Simulation summary

1. lithium hexafluoroplumbate (P-31m): an optimally tuned hybrid with spin-orbit coupling computed band gap 8.19 eV
2. Cs2PdP2 (Cmcm): r2SCAN+rVV10 density 4.63 g/cm³, energy above competing phases -95 meV/atom, cohesive energy 3.29 eV/atom
3. Cs2Se (Fdd2): r2SCAN+rVV10 volume 46.0 Å³ per atom
4. GaIn2 (Fm-3m), at the lattice parameters of PtIn2: r2SCAN (remark: doubtful) mean Fermi velocity 13.22 10⁵ m/s
5. ordered Zn0.25Cd0.75S (P-43m): PBE energy of mixing from ZnS and CdS in the F-43m structure 10.12 meV/atom
6. MnCoPt2 (P4/mmm): r2SCAN formation energy -0.43 eV per atom
7. YScAlN3 (P3m1): RPBE electron effective mass 0.28 electron masses
8. Cd2ZnSeTe2 (I-4m2): PBEsol bulk modulus 48 GPa